Computed values

Formula  Symmetry  Theory  Result
Ni3RuAl4  Im-3m  PET-OMat-S (machine-learned potential)  volume of the conventional unit cell (16 atoms) 199.1 Å³
magnesium metasilicate post-perovskite  -  rigid-ion Morse (force field)  cell volume (20 atoms) 174.0 Å³; volume per atom 8.698 Å³
caesium arsenate (Cs3AsO4)  Imm2, #44  DFT-r2SCAN  conventional cell volume 385.1 Å³; number of formula units Z 2
CaPaF6  P321  DFT-r2SCAN  unit cell volume (24 atoms) 306.2 Å³